Simulation summary

Crystal	Space group	Theory	CBM effective mass [m₀]
barium manganese oxide (Ba5Mn5O14)	Ama2	r2SCAN+U	23.00
neptunium americium oxide (NpAmO5)	C2/c	r²SCAN	2.60
Li4MnB2O6	Pnnm	r2SCAN+U	0.62
LiBH2	Cm	r²SCAN	0.52
Li10N3At	P-6m2	r²SCAN	0.38
rubidium yttrium scandium sulfide (Rb2YScS4)	P-3m1	PBEsol	0.66
ordered Cd0.2Mg0.8S0.4Se0.6	I-4m2	r2SCAN-L	0.24
cesium manganese iron bromide (CsMnFe2Br8)	Cm	r2SCAN+U+rVV10	7.00
cesium sodium vanadium selenide (CsNa2VSe4)	I-42m	PBEsol	0.90
Cu2HgSnTe3Se	Cm	HSE06+SOC	0.17
rubidium thallium scandium telluride (RbTlSc2Te4)	P-6m2	r²SCAN	0.72
C13H17NO3SSe2	P-1	r2SCAN+rVV10	1.20